Calculated properties

At the r2SCAN+U+rVV10 level, rhombohedral Mn3PbBr8 (space group R-3m, rhombohedral) shows an electron density of states mass of 6.5 m_e, an effective density of conduction states at 300 K of 4.1e+20 per cm³, a distance to the next conduction band of its spin of 0.00 eV, a hole mass of 2.2 m_e, a hole density of states mass of 6.0 m_e and an effective density of valence states at 300 K of 3.6e+20 per cm³. At the r2SCAN+rVV10 level, trigonal RhTl2LiBr6 (space group P-3m1, trigonal) shows a vibrational free energy (50 K) of 19 meV/atom, a vibrational free energy (100 K) of 10 meV/atom, a vibrational free energy (200 K) of -23 meV/atom, a vibrational free energy (298 K) of -66 meV/atom, a vibrational free energy (600 K) of -244 meV/atom and a vibrational free energy (1000 K) of -539 meV/atom. At the r2SCAN+rVV10 level, monoclinic TbPr2Rb3S6 (space group C2/m, monoclinic) shows a nearest neighbours (Tb–S) of 2.79 Å, a nearest neighbours (Pr–S) of 2.88 Å and a nearest neighbours (Rb–S) of 3.30 Å. At the r2SCAN level, monoclinic Sn2ZnAu8 (space group C2/m, monoclinic) shows a states at the Fermi level of 0.29 per eV per atom.